Simulation summary

vdW-DF-cx gives BaCa2Zn11 (space group Immm, No. 71) a cell volume of 521.0 Å³ and a number of atoms in the cell of 28.